## C$_6$H$_4$Ag$_2$N$_8$ (Pna2$_1$, #33)
r2SCAN+rVV10 results
B/G ratio: 3.59
speed of longitudinal sound waves: 3.58 km/s
transverse sound velocity: 1.61 km/s
mean sound speed: 1.82 km/s
Debye temp.: 244 K
minimum lattice thermal conductivity: 0.77 W m⁻¹ K⁻¹

## Ba$_3$FeSbO$_7$ (I4mm, #107)
r2SCAN+U results
largest site-resolved magnetic moment: 3.84 μ_B
volume magnetization μ$_{0M}$: 0.00 T
min(E$_{non}$-FM) − E$_{FM}$: -170 meV per magnetic atom